DFT results

Task: estimate the r2SCAN+D3(BJ)+SOC result for Ca2LaTaO6 (C2/m).
Answer: cell volume (20 atoms) 282.9 Å³

Q: What does DFT (r2SCAN) give for Ba3Al2N4 (Pnna)?
A: The cell volume (36 atoms) is 637.2 Å³.

Q: What does DFT (PBEsol) give for Ca5MgTeS5 (Cm)?
A: The conventional cell volume is 551.5 Å³, the number of formula units Z is 2 and the volume per atom is 22.98 Å³.

Task: estimate the SOGGA result for Ag5PO4F2 (Amm2).
Answer: unit cell volume 320.2 Å³ and number of formula units Z 2

Task: estimate the MACE-MPA-0 (machine-learned potential) result for LuGaAl2O6 (R3).
Answer: unit-cell volume (hexagonal axes) 304.3 Å³, number of formula units Z 3 and volume per atom 10.14 Å³

Q: What does r2SCAN+rVV10 give for K2LiSbS4 (I-42m)?
A: The unit cell volume (Z = 2) is 390.1 Å³.

Q: What does r2SCAN+SOC give for W3Mo3Al2C4 (P-3m1)?
A: The volume of the conventional unit cell is 149.1 Å³ and the number of atoms in the cell is 12.

Task: estimate the SevenNet-0 (machine-learned potential) result for ZrTi2MoSi8 (C222).
Answer: unit-cell volume (24 atoms) 351.3 Å³

Task: estimate the DFT (PBEsol) result for MnCo3Si4 (R3).
Answer: volume of the unit cell (hexagonal axes, Z = 3) 258.3 Å³ and volume per atom 10.76 Å³

Q: What does DFT (r2SCAN) give for Nb4Ir5 (I4/mmm)?
A: The cell volume (Z = 2) is 285.0 Å³.

Q: What does vdW-DF-cx give for CsIF6 (R-3)?
A: The unit cell volume (hexagonal axes, Z = 3) is 474.0 Å³.

Task: estimate the MACE-MPA-0 (machine-learned potential) result for AuInSe2 (P3m1).
Answer: cell volume (Z = 1) 120.2 Å³